Task: estimate the DFT (PBEsol) result for In2B2As3Sb [Fmm2].
Answer: unit cell volume (Z = 4) 682.2 Å³

Q: What does DFT-LDA give for Li2Sc2Se3Te [C2]?
A: The unit cell volume (16 atoms) is 421.2 Å³ and the volume per atom is 26.33 Å³.

Task: estimate the r2SCAN meta-GGA result for TiW7 [Im-3m].
Answer: unit cell volume 253.1 Å³ and number of atoms in the cell 16

Q: What does HSE06 hybrid DFT give for TiWAlC [P-3m1]?
A: The unit cell volume (Z = 2) is 106.5 Å³.

Task: estimate the PET-OMat-S (machine-learned potential) result for In6Al2N5As3 [Cm].
Answer: unit cell volume (Z = 2) 591.9 Å³

Task: estimate the r2SCANh result for PbSnO3 [R3m].
Answer: unit cell volume (hexagonal axes, Z = 3) 205.3 Å³

Q: What does HSE06 hybrid DFT give for W2AlRh [Pmm2]?
A: The unit cell volume is 59.58 Å³, the number of atoms in the cell is 4 and the volume per atom is 14.89 Å³.

Q: What does r2SCAN meta-GGA give for La2CuO4 [Cmce]?
A: The unit cell volume (28 atoms) is 381.1 Å³.